DFT results

Formula; Symmetry; Method; Cell volume (Z = 2) [Å³]
orthorhombic Pt3MgO6; Cmmm, No. 65; PET-OMat-S+D3(BJ) (machine-learned potential); 226.3